Formula; Symmetry; Functional; Result
orthorhombic BaCu2Se2; -; HSE06+D3; "conventional cell volume 412.0 Å³; number of atoms in the cell 20"
YSc2Au3; P4/mmm; OFR2; cell volume V (6 atoms) 120.5 Å³
NaCu2AmF8; I422; r²SCAN; cell volume V (24 atoms) 307.4 Å³
PdPb2; I4/mcm; vdW-DF-cx; unit cell volume (12 atoms) 277.0 Å³
ZrZnAlIn; Pmmm; r²SCAN; "volume of the unit cell 73.37 Å³; number of atoms in the cell 4"
Nb3AsSe3; P63/m; r²SCAN; "unit-cell volume 304.6 Å³; number of atoms in the cell 14"
NaAcTe2; R-3m; PET-OMat-S (machine-learned potential); "unit cell volume (hexagonal axes) 449.4 Å³; number of formula units Z 3"
Hg3W7As2S12; P1; HSE; "conventional cell volume 675.8 Å³; number of atoms in the cell 24"
TlCdO2F; R-3m; rev-vdW-DF2; "conventional cell volume (hexagonal axes) 454.8 Å³; number of formula units Z 6"
In3AsN2; Cmc2_1; GGA-PBEsol; "unit cell volume (Z = 4) 450.9 Å³; volume per atom 18.79 Å³"
Y2GeCl2; C2/m; r2SCAN+D3(BJ); "volume of the conventional unit cell 262.2 Å³; number of formula units Z 2"
Sr2RuH6; Fm-3m; r2SCANh; "unit-cell volume 436.0 Å³; number of atoms in the cell 36"
Au6InGe; Fmmm; r²SCAN; "volume of the conventional unit cell (Z = 4) 590.5 Å³; volume per atom 18.45 Å³"
HgZnS2; I-42d; LDA; "unit cell volume 340.7 Å³; number of formula units Z 4"
Ti2NiAl3; R-3m; GGA-PBEsol; conventional cell volume (hexagonal axes, Z = 3) 262.0 Å³
CdMgSTe; R3m; TPSS; "unit cell volume (hexagonal axes) 351.8 Å³; number of atoms in the cell 12"
C20H16Br2; P-1; r2SCAN+D4; "cell volume V (38 atoms) 394.5 Å³; volume per atom 10.38 Å³"
K2PdH6; Fm-3m; r²SCAN; volume of the unit cell (Z = 4) 538.1 Å³
cubic LaAlO3; Pm-3m; GGA-PBEsol; "volume of the unit cell 53.63 Å³; number of formula units Z 1; volume per atom 10.73 Å³"
CsSbS2; P2_1/c; r2SCAN-L; "conventional cell volume (Z = 4) 537.9 Å³; volume per atom 33.62 Å³"
Pd2PtCu; P4/mmm; GGA-PBEsol; volume of the unit cell (Z = 1) 55.54 Å³
BaSrTi2O6; P4/mmm; GGA-PBE; cell volume V (10 atoms) 125.9 Å³
gray As; R-3m; rVV10; "unit cell volume (hexagonal axes) 142.0 Å³; number of atoms in the cell 6"
InGa3As2Sb2; Pm; PET-OMat-S (machine-learned potential); "unit cell volume (8 atoms) 228.4 Å³; volume per atom 28.55 Å³"